{"formula": "As3 Cu4 La1", "sg": "P4/mmm", "xc": "r2SCAN meta-GGA", "G [GPa]": 31.9, "Young's modulus [GPa]": 86.2, "ν": 0.35, "theoretical density [g/cm3]": 7.36, "bulk modulus [GPa]": 96.4, "elastic anisotropy index Aᵁ": 0.88}
{"formula": "MnFeCrO4", "sg": "P4122", "xc": "r2SCAN+U", "magnetization [T]": 0.46, "experimental value": "MnFeCrO4 (spinel, Fd-3m): saturation moment per atom = 0.03 μB"}
{"formula": "TaCo4Al5", "sg": "P4/mmm", "case": "(101) surface, 11.1 Å film", "xc": "HSE06 hybrid DFT", "electronic DOS in a window of about ±0.2 eV centered on the Fermi energy [states/eV per atom]": 0.271}
{"formula": "Mn2VGe", "sg": "Fm-3m", "xc": "r2SCAN+rVV10", "volume [Å³ per atom]": 14}
{"formula": "Pb1 Te2", "sg": "Pa-3", "xc": "r2SCAN+rVV10", "B/G": 5.45, "longitudinal acoustic velocity [km/s]": 2.54, "shear-wave speed cs [km/s]": 0.97, "average acoustic velocity [km/s]": 1.10, "Debye characteristic temperature [K]": 98, "amorphous limit of the lattice thermal conductivity [W/m·K]": 0.22}
{"formula": "In3 K3 S8 Sn1", "sg": "R-3m", "xc": "r2SCAN+rVV10", "theoretical smallest valence-to-conduction band separation at the same k-point [eV]": 1.90, "theoretical Eg (with SOC) [eV]": 1.74}
{"formula": "B1 S1 Se2 Y4", "sg": "Cmmm", "xc": "r2SCAN meta-GGA", "electronic DOS in a window of about ±0.4 eV centered on the Fermi energy [states/eV per atom]": 0.270, "Voigt–Reuss–Hill shear modulus [GPa]": 55.51, "Young's modulus (Voigt–Reuss–Hill average) [GPa]": 136.0, "mixing energy relative to Y4BSe3 and Y4BS3 in the Cmmm structure [meV atom⁻¹]": 44.71, "VRH Poisson's ratio": 0.225, "polycrystalline P-wave velocity [km/s]": 5.517}
{"formula": "Cu4 Ge3 Li7 Mg1 Si1(01-12)", "sg": "R3m", "xc": "r2SCAN+rVV10", "surface formation energy [J/m^2]": 1.1}
{"formula": "Ca3Cu3Ga8", "sg": "Immm", "xc": "r2SCAN meta-GGA", "L* value": 81, "a* value": -1, "b*": 1, "C*ab": 2}
{"formula": "Ca1 O1", "sg": "P63/mmc", "xc": "r2SCAN meta-GGA", "Ca–O nearest-neighbor distance [Å]": 2.30}
{"formula": "Ti2CCl2/ML HfS2 junction", "xc": "r2SCAN+rVV10", "work of separation without relaxation [J/m^2]": 0.240, "sheet-to-surface distance [Å]": 3.31, "contact work function [eV]": 4.64, "sheet-induced vacuum level shift [eV]": 0.502}
{"formula": "Li1 Mg1 N3 O6", "sg": "R3m", "xc": "r2SCAN meta-GGA", "theoretical Eg [eV]": 2.7}
{"formula": "C11H8AgN5O3", "sg": "P-1", "xc": "r2SCAN+rVV10", "silver electric field gradient (Vzz) [×10²¹ V/m²]": -14.6, "ηQ(Ag)": 0.27}
{"formula": "Zn4B2O7", "sg": "C2", "xc": "r2SCAN meta-GGA", "B–O nearest-neighbor distance [Å]": 1.26, "Zn–O nearest-neighbor distance [Å]": 1.82}
{"formula": "O6 Pt1 Sr2 Ti1", "sg": "I4/m", "xc": "r2SCAN meta-GGA", "theoretical largest energy gap near the Fermi level [eV]": 1.360, "theoretical HOMO-LUMO energy gap ΔEHL [eV]": 1.360}
{"formula": "Ag1 Au4 Pt4", "sg": "I4/mmm", "xc": "r2SCAN meta-GGA", "bulk modulus K [GPa]": 191}
{"formula": "film of Nb5Te4(100) [I4/m] on Au2O3(010) [Fdd2]", "xc": "r2SCAN+rVV10", "minimum atom–atom distance between film and substrate [Å]": 1.80, "interface dipole Δ [eV]": -2.24}
{"formula": "film of Sc3InN(110) [Pm-3m] on Rb2PtS2(011) [Immm]", "xc": "r2SCAN+rVV10", "remark": "this method failed a lab check: work of separation", "separation work [J/m^2]": 1.28}
{"formula": "Cu1 Hf1 Mg1 Pt1", "sg": "F-43m", "xc": "r2SCAN meta-GGA", "reflectance dip wavelength [nm]": 560, "dip reflectivity R_dip [%]": 32}
{"formula": "Al3 Cu1 Sc3", "sg": "Imm2", "xc": "r2SCAN meta-GGA", "density of states at the Fermi level [per eV per atom]": 0.66}
{"formula": "Br2 Ga1 Na1", "sg": "P4/mmm", "xc": "HSE06 hybrid DFT", "theoretical smallest valence-to-conduction band separation at the same k-point [eV]": 1.83, "theoretical Eg (with SOC) [eV]": 1.82}
{"formula": "ordered MgTe0.75S0.25", "sg": "Pmn21", "case": "Al_Mg, site 2a at 0 0.83 0.45", "xc": "r2SCAN+rVV10 with HSE06 band edges", "no. of unpaired electrons for defect charge +1": 0.00, "no. of unpaired electrons for defect charge 0": 1, "no. of unpaired electrons for defect charge -1": 0.00}
{"formula": "C3 Sr3 Te1", "sg": "P-6m2", "xc": "r2SCAN meta-GGA", "powder SHG coefficient [pm/V]": 7.28, "largest nonlinear optical coefficient d with fundamental and second harmonic polarised in the same direction [pm/V]": 10.5, "Miller's delta [pm/V]": 0.085}
{"formula": "Ba1 K2 Mo2 O8", "sg": "R-3m", "xc": "r2SCAN meta-GGA", "mean net atomic charge of K from Bader analysis [e]": 0.88, "mean net atomic charge of Ba from Bader analysis [e]": 1.68, "mean net atomic charge of Mo from Bader analysis [e]": 2.66, "mean net atomic charge of O from Bader analysis [e]": -1.10}